Pb7S4Se3 (R-3m)
functional: DFT-PBE
cell volume V (hexagonal axes): 1188 Å³
number of formula units Z: 3